DFT-r2SCAN run on LiCeOSe in P4/nmm finished: total magnetic moment per atom = 0.00 μB per atom
DFT-HSE06 run on LiGdHg10Se4S8 in P1 finished: theoretical minimum direct band gap = 1.31 eV
rVV10 run on 2H-NbS2 in P63/mmc, (0001) biaxial strain, ε = -1.2% finished: min. optical phonon freq. at Γ (imag. as negative) = 32.06 cm⁻¹
r2SCAN on a learned potential's paths run on hexagonal InGaO3 in P63/mmc, O migration by the vacancy mechanism, charge: -2, path: the easiest finished: migration energy ΔE_m = 1.35 eV
r2SCAN+SOC run on Zn2Cd2STe3 in Amm2 finished: theoretical E_gap = 0.54 eV
DFT-r2SCAN run on Sr2AlOsO6 in Fm-3m finished: effective mass of electrons = 0.95 m_e
DFT-r2SCAN run on Cu3SiS4 in I-42m finished: average Bader charge of Cu = 0.60 e, average Bader charge of Si = 2.60 e, average Bader charge of S = -1.10 e
DFT-r2SCAN run on Cr8Fe3CuS16 in R3m finished: occupation n_3p per S atom = 4.7, centroid of the occupied S 3p PDOS (E_F = 0) = -3.82 eV
r2SCAN+U shifted to the HSE06 gap run on MoBiO4 in Pnc2 finished: refractive index n along [100] at λ = 589 nm = 2.82, n_b(589 nm) = 2.89, real part of the refractive index for E ∥ c at 589 nm = 2.44
DFT (LDA) run on SnSi6C3Ge4 in Cm (remark: doubtful: it includes the strain energy of another functional's geometry) finished: enthalpy of formation = 0.18 eV per atom
r2SCAN shifted to the HSE06 gap run on PuY2Na3O6 in C2/m finished: RI (long-wavelength limit) = 1.86, electronic contribution to the dielectric constant = 3.45, index of refraction n for 589 nm light = 1.90, long-wavelength Δn = 0.146, birefringence at 589 nm = 0.170, Abbe number = 25
DFT-r2SCAN run on Co5Fe2 in C2/m finished: K_0 = 200 GPa